Within a dielectric-dependent hybrid + SOC, a LaLu0.75Al0.25O3/Pb0.5Ba0.5HfO3 heterostructure, coherently strained to (001)-oriented LaInO3 is found to have a calculated bandgap of LaLu0.75Al0.25O3 of 6.325 eV and a calculated bandgap of Pb0.5Ba0.5HfO3 of 4.451 eV.